At the r2SCAN level, non-crystalline Ti<sub>0.65</sub>Nb<sub>0.35</sub>O<sub>2.175</sub> (remark: a learned potential made the glass) shows an ε<sub>s</sub> of 29.650.
According to r2SCAN+D4, Cd<sub>3</sub>Zn<sub>2</sub>Se<sub>3</sub>Te<sub>2</sub> in Cm, monoclinic (remark: doubtful: it includes the strain energy of another functional's geometry) has an enthalpy of formation of -0.66 eV atom⁻¹.
According to r2SCAN, G-phase MnAl<sub>12</sub> (at 600 kelvin) has a third- to second-order force ratio F<sub>3</sub>/F<sub>2</sub> in percent at classical thermal displacements of 26, a percentage share of four-phonon interactions in the scattering of heat-conducting phonons of 13 and a Wigner coherence term as a percentage of total κ<sub>L</sub> of 22.
According to r2SCAN, Sc<sub>2</sub>HfN<sub>3</sub> in P-3m1, trigonal has a mean atomic volume of 11.4 A^3/atom.
At the r2SCAN+U with the gap of HSE06, with independent particles level, Li<sub>2</sub>Fe<sub>3</sub>WO<sub>8</sub> in C2, monoclinic shows an imaginary part of the film's refractive index at 248 nm of 0.80 and a film n at 248 nm of 2.43.
At the r2SCAN level, NiBiAs in Pmn2<sub>1</sub>, orthorhombic shows an interband ε<sub>2</sub> at 0.5 eV of 52, an interband ε<sub>2</sub> at 0.75 eV of 46, an interband ε<sub>2</sub> at 1 eV of 35, an interband ε<sub>2</sub> at 1.25 eV of 36, an interband ε<sub>2</sub> at 1.5 eV of 40 and an interband ε<sub>2</sub> at 2 eV of 29.
According to HSE06, P on S's site in 4H-SnS2 in P63mc (site 2a at 0 0 0.12) (remark: further charges may be stable) has a (1-/3+) charge transition level above the VBM of 1.22 eV and a (1-/3+) charge transition level below the CBM of 0.93 eV.
At the r2SCAN level, GeSi<sub>2</sub>O<sub>6</sub> in C2/c, monoclinic shows an enthalpy of formation of -2.58 eV atom⁻¹.